orthorhombic EuCdGeS4 in #40 by DFT-PBE → volume of the unit cell (28 atoms) 686.3 Å³, volume per atom 24.51 Å³
tetragonal TaTi2W3 in #123 by DFT-PBEsol → cell volume V (Z = 1) 95.18 Å³, volume per atom 15.86 Å³
galena (PbS) in Fm-3m by DFT-PBE → unit-cell volume (Z = 4) 216.9 Å³
cubic Sr2TiZrO6 in #225 by DFT-PBEsol → volume of the conventional unit cell 516.6 Å³, number of formula units Z 4
tetragonal RuNi3CuAl5 in #99 by MACE-MPA-0 (machine-learned potential) → unit cell volume (Z = 1) 125.8 Å³
tetragonal Li2InGaSe4 in #121 by r²SCANh → cell volume 390.3 Å³, number of formula units Z 2
MgSe2 in Pnnm by DFT (LDA) → volume of the conventional unit cell 132.3 Å³, number of formula units Z 2, volume per atom 22.05 Å³
monoclinic Sc5Au in #12 by DFT (r2SCAN) → conventional cell volume 275.8 Å³, number of atoms in the cell 12